Computed values

| Formula | Space group | Functional | Remark | Pugh's ratio B/G | Longitudinal sound velocity vL [km/s] | S-wave velocity VS [km/s] | Debye velocity [km/s] | Debye temperature TD [K] | Minimum lattice contribution to the thermal conductivity [W/mK] |
|---|---|---|---|---|---|---|---|---|---|
| SrIr₂Al₉ | P6/mmm, #191 | r2SCAN | metallic, and in good metals electrons carry most of the heat | 1.62 | 5.73 | 3.33 | 3.70 | 412 | 0.97 |
| La₃Ni₃Cu | Cmcm, #63 | r2SCAN | metallic, and in good metals electrons carry most of the heat | 6.11 | 3.43 | 1.26 | 1.43 | 155 | 0.44 |
| Hf₂Ge | P6̄2m, #189 | r2SCAN | metallic, and in good metals electrons carry most of the heat | 1.65 | 4.55 | 2.63 | 2.92 | 324 | 0.76 |
| strontium ye'elimite (Sr₄Al₆O₁₂(SO₄)) | I4̄3m, #217 | r2SCAN | - | 2.67 | 6.33 | 3.16 | 3.55 | 428 | 1.2 |